Computed values

Calculations on monoclinic TaSbSe5 (Pm, no. 6) with DFT (PBE) yield a conventional cell volume (7 atoms) of 270.8 Å³. Calculations on rhombohedral ScBSe3 (R-3c, no. 167) with DFT-LDA yield a volume of the unit cell (hexagonal axes) of 637.0 Å³ and a number of atoms in the cell of 30. With DFT (PBEsol), we obtain for hexagonal Sr2Zn2GeSn (P-6m2, no. 187) a volume of the unit cell (6 atoms) of 153.2 Å³. Calculations on monoclinic VNbO4 (C2/m, no. 12) with r²SCAN+U yield a cell volume V of 307.2 Å³ and a number of atoms in the cell of 24. With r²SCAN+rVV10, we obtain for tetragonal AuCs2O2 (I4/mmm, no. 139) a volume of the unit cell (10 atoms) of 266.6 Å³. Calculations on monoclinic NiKRb2O3 (P2_1/c, no. 14) with PBE+U yield a unit cell volume of 555.0 Å³, a number of formula units Z of 4 and a volume per atom of 19.82 Å³. With DFT (PBEsol), we obtain for cubic Sn3Cu (Pm-3m, no. 221) a cell volume of 90.24 Å³, a number of atoms in the cell of 4 and a volume per atom of 22.56 Å³. Calculations on Cd3F2Br2Cl2 (Fmmm) with DFT-LDA yield a conventional cell volume (Z = 4) of 961.8 Å³. Calculations on tetragonal FeTa5 (P4/mmm, no. 123) with MACE-MPA-0 (machine-learned potential) yield a volume of the conventional unit cell (Z = 1) of 102.1 Å³. Calculations on orthorhombic ZrAs2 (zirconium diarsenide) (Pnma, no. 62) with DFT (PBEsol) yield a volume of the conventional unit cell (12 atoms) of 223.2 Å³. Calculations on trigonal MoW2 (P-3m1, no. 164) with EAM (force field) yield a unit cell volume of 47.65 Å³, a number of formula units Z of 1 and a volume per atom of 15.88 Å³. Calculations on RuNbCN (Amm2) with HISS yield a volume of the unit cell (16 atoms) of 164.6 Å³. With r²SCAN+rVV10, we obtain for monoclinic PbRb2SbH (P2_1/m, no. 11) a unit cell volume (10 atoms) of 387.0 Å³. With DFT-LDA, we obtain for orthorhombic Ac2HAsO2 (Imm2, no. 44) a cell volume of 224.9 Å³ and a number of formula units Z of 2. Calculations on orthorhombic zinc germanium dinitride with MACE-MPA-0 (machine-learned potential) yield a unit-cell volume (16 atoms) of 189.5 Å³ and a volume per atom of 11.84 Å³. Calculations on monoclinic NbTi4N4 (C2/m, no. 12) with r2SCAN meta-GGA yield a unit cell volume (18 atoms) of 195.1 Å³ and a volume per atom of 10.84 Å³.